Calculated properties

monoclinic TaSn2Se6 (C2/m, no. 12) was studied in r2SCAN+rVV10, where its elastic tensor component C46 equals 14.8 GPa.
HfPt5P (P4/mmm) was studied in DFT (r2SCAN), where its elastic tensor component C11 equals 304 GPa, its elastic tensor component C12 equals 217 GPa, its elastic tensor component C13 equals 179 GPa, its elastic tensor component C33 equals 349 GPa, its elastic tensor component C44 equals 54.4 GPa and its elastic tensor component C66 equals 101 GPa.
Within DFT (r2SCAN), monoclinic Al4InCuSe8 (C2, no. 5) is found to have an elastic tensor component C11 of 78.2 GPa, an elastic tensor component C12 of 34.6 GPa, an elastic tensor component C13 of 12.2 GPa, an elastic tensor component C22 of 63.3 GPa, an elastic tensor component C23 of 33.3 GPa and an elastic tensor component C33 of 78.3 GPa.
Within DFT (r2SCAN), Mg2Zr3Au3 (P63/mcm) is found to have an elastic tensor component C11 of 193 GPa, an elastic tensor component C12 of 90.3 GPa, an elastic tensor component C13 of 63.2 GPa, an elastic tensor component C33 of 176 GPa and an elastic tensor component C44 of 41.7 GPa.